At the r2SCAN+rVV10 level, YICl₂ (space group C2/m, #12) shows an Y-site V_zz of -2.04 ×10²¹ V/m², a η_Q(Y) of 0.03, an I-site V_zz of -14.5 ×10²¹ V/m², a η_Q(I) of 0.09, a magnitude of C_Q(I) of 241 MHz and a highest I NQR frequency of 72.0 MHz. According to r2SCAN+rVV10 with HSE06 band edges, a hydrogen interstitial defect in Sr₃SiO (space group Pnma, #62) (defect formation energy minimized over growth conditions) (remark: further charges may be stable) has a formation energy with the Fermi level at midgap of 0.86 eV. According to DFT (PBEsol), GdC2 (space group C2/m) has a frequency of the lowest Γ-point optical mode (negative values denote imaginary frequencies) of 100.6 cm^-1. According to r2SCAN+rVV10, TlPuH₂Cl₈ (space group P1̄, #2) has a net magnetization of 0.25 μ_B/atom. According to r2SCAN+rVV10 with HSE06 band edges, Dy vacancy in Cs3Tb2DyS6 (space group C2/m) (remark: further charges may be stable) has a zero-phonon line for electron capture in charge state +1 of 1.50 eV, an E_rel (e⁻ capture at q = +1) of 1.40 eV, an avg. phonon energy (e⁻ capture at q = +1) of 19 meV, a lower limit of the Huang-Rhys parameter for electron capture at q = +1 of 72.9 and a classical barrier height E_b for radiationless electron capture at defect charge +1 of 0.00 eV. At the r2SCAN with HSE06 band edges level, Li on Zn's site in Ba2ZnSi2O7 (space group C2/c) (remark: further charges may be stable) shows an unpaired-spin count for q = 0 of 1 and an unpaired-spin count for q = -1 of 0.00. According to DFT (PBEsol), InGaBiAs (space group Pmm2, #25) (superlattice with a 3 + 3 repeat) has a mean atomic volume of 29.8 Å³ per atom. At the r2SCAN meta-GGA level, MgTiSiO5 (space group Cc) (at 600 K) shows a lattice contribution to the thermal conductivity parallel to a of 2.5 W/(m·K), a lattice thermal conductivity κ_l in the b direction of 3.1 W/(m·K) and a phonon thermal conductivity parallel to c of 2.7 W/(m·K).